First-principles data

Task: estimate the DFT (r2SCAN) result for Pb3CdF8 (space group Pm-3m).
Answer: F 2p orbital occupancy per atom 5.7 and centre of gravity of the occupied F 2p states with respect to the top of the valence band -2.65 eV

Task: estimate the r²SCAN+rVV10 result for calcium nickel silicide (Ca2NiSi) (space group R3m, no. 160).
Answer: average Ca Bader charge 1.01 e, average Ni Bader charge -1.11 e and average Si Bader charge -0.92 e

Q: What does r²SCAN+rVV10 give for In2TaF8 (space group P-1)?
A: The Im ε_inter at ħω = 0.5 eV is 0.00, the Im ε_inter at ħω = 0.75 eV is 0.00, the Im ε_inter at ħω = 1 eV is 0.08, the Im ε_inter at ħω = 1.25 eV is 0.87, the Im ε_inter at ħω = 1.5 eV is 0.83 and the Im ε_inter at ħω = 2 eV is 0.36.

Task: estimate the DFT (r2SCAN) result for HfCa3Si2O9 (space group P21/c, no. 14).
Answer: modulus of rigidity (G) 59.5 GPa, Young modulus 152 GPa, Poisson's ratio σ 0.28, density 4.26 g/cm3, bulk modulus under hydrostatic loading 115 GPa and universal anisotropic index 0.18